According to r2SCAN+rVV10, ZnPo [F-43m] has a shear modulus of 20 GPa and a Young's modulus of 52 GPa.

According to r²SCAN, TiNb₁₀ [C2/m] has a shear modulus of 24.8 GPa, a Young's modulus of 70.9 GPa, a Poisson ratio of 0.43, a density of 8.22 g/cm³, a hydrostatic bulk modulus of 168 GPa and a universal anisotropy index of 2.8.

According to r²SCAN, Hf₆Ni₈Be₁₅ [Fm-3m] has a shear modulus of 106 GPa and a Young's modulus of 260 GPa.

According to r²SCAN, Cs4CaMg3F12 [R-3m] has a shear modulus of 26.4 GPa, a Young's modulus of 67.5 GPa, a Poisson ratio of 0.28, a density of 4.32 g/cm³, a hydrostatic bulk modulus of 50.4 GPa and a universal anisotropy index of 0.10.

According to r²SCAN, WOsB₂ [Amm2] has a shear modulus of 128 GPa and a Young's modulus of 343 GPa.

According to r²SCAN, Ca₅Au₂Ga [I4/mcm] has a shear modulus of 17.3 GPa, a Young's modulus of 45.2 GPa, a Poisson ratio of 0.30, a density of 4.88 g/cm³, a hydrostatic bulk modulus of 38.2 GPa and a universal anisotropy index of 0.34.

According to r²SCAN, ScFeIr [Imma] has a shear modulus of 77.8 GPa, a Young's modulus of 203 GPa, a Poisson ratio of 0.30, a density of 10.4 g/cm³, a hydrostatic bulk modulus of 171 GPa and a universal anisotropy index of 0.50.

According to r²SCAN, LaMg₂Ag₄ [I4/mmm] has a shear modulus of 25.9 GPa, a Young's modulus of 69.2 GPa, a Poisson ratio of 0.34, a density of 7.05 g/cm³, a hydrostatic bulk modulus of 69.7 GPa and a universal anisotropy index of 0.47.